DFT results

beta′-AuZn by DFT (PBEsol) → density of states N(E) averaged over approximately EF ± 0.2 eV 0.233 states/eV per atom, ⟨vF⟩ 15.21 10⁵ m/s, directionally averaged bare plasma frequency 9.484 eV, directionally averaged resistivity–mean free path product 8.166 10⁻¹⁶ Ω m²
zinc-blende indium phosphide, -1.5% biaxial strain in the (001) plane, other dimensions held by GFN1-xTB (tight binding) → E(ε) − E(0) 5.709 meV/atom, avg. in-plane stress (+ = tension) -2.376 GPa
Ge2TeI2 (R-3m) by optB86b-vdW → density 5.47 g/cc, energy relative to the most stable decomposition products 20 meV/atom
CsCl-type LuMg by PET-OMAD-S (machine-learned potential) (remark: without LO-TO splitting) → top zone-centre optical mode 224 cm-1